r2SCAN run on YAg4Al2 (#139) finished: bulk modulus = 102 GPa
rVV10 run on Ge4F4IBr3 (#8) finished: bulk modulus = 17 GPa
PET-OMat-S (machine-learned potential) run on BaAu2Sn (#194) finished: bulk modulus = 42 GPa
r2SCAN run on SrMg2F6 (#162) finished: bulk modulus = 74 GPa
r²SCAN+rVV10 run on Nd2BiO2 (#139) finished: bulk modulus = 72 GPa
r2SCAN run on CoFe2Se4 (#8) finished: bulk modulus = 66 GPa
r2SCAN run on AlVO4 (aluminum vanadate) (#2) finished: bulk modulus = 172 GPa
r2SCAN run on Rh3Si (#140) finished: bulk modulus = 252 GPa